According to r2SCAN+D3(BJ), ZrTiPt2Si2 [P-4m2] has an orientationally averaged effective hole mass (harmonic average) of 0.573 m₀.
At the r2SCAN level, alpha-copper indium diselenide shows a thermal pressure slope ∂Pth/∂T along a at 300 K of 1.6 MPa/K, a b-axis thermal pressure coefficient at 300 K of 1.6 MPa/K and a c-axis thermal pressure coefficient at 300 K of 1.6 MPa/K.
At the r2SCAN with spin-orbit coupling, self-consistent level, Fe9Y2Ce [R-3m, No. 166] shows a MAE per unit volume K in r2SCAN with self-consistent spin-orbit coupling of -0.80 MJ/m³ and a magnetocrystalline anisotropy energy (MAE) per magnetic atom from self-consistent r²SCAN calculations of -0.095 meV.
At the r2SCAN+U level, SrV2O10As2 [P2_12_12_1, No. 19] shows an electron DOS mass mde of 5.0 m₀, a conduction band effective density of states Nc at 300 K of 2.8e+20 cm^-3, an E(next same-spin CB) − E(lowest CB) of 0.02 eV, a density-of-states mass md* for holes of 14 m₀, a 300 K effective density of valence-band states NV of 1.3e+21 cm^-3 and a ΔE to next VB (same spin) of 0.00 eV.
According to PBEsol, Ti4AsSiN2 [P-6m2] has a C33 of 343.7 GPa, a C44 of 161.4 GPa, a Poisson's ratio νH in the Hill approximation of 0.267, a polycrystalline longitudinal elastic wave velocity vl of 7.801 km s⁻¹, a transverse sound velocity vt of the polycrystalline aggregate of 4.402 km s⁻¹ and an elastic Debye temperature θD of 631.2 K.
According to r2SCAN, Sn3Y5S [P6_3/mcm, No. 193] has a D(EF) with spin-orbit interaction of 0.47 per eV per atom.
At the r2SCAN level, tetragonal perovskite lead titanate shows an oxygen 2p occupation number per atom of 4.9 and an occupied O 2p band center relative to the valence band maximum of -2.96 eV.
According to r2SCAN+rVV10, PuYRbBr6 [P-31c, No. 163] has a magnetisation μ0M of 0.20 T.